Calculated properties

Compound; Symmetry; System; Method; Result
zinc silicate phase II; -; 600 K; DFT (r2SCAN); "lattice thermal conductivity within one 100 nm grain (a) 3.6 W/(m K); lattice thermal conductivity within one 100 nm grain (b) 3.6 W/(m K); lattice thermal conductivity within one 100 nm grain (c) 3.4 W/(m K)"
WTeO6; P6/mmm, No. 191; +1.2% (11-20) biaxial strain; DFT (PBEsol); volume 15.1 Å³/atom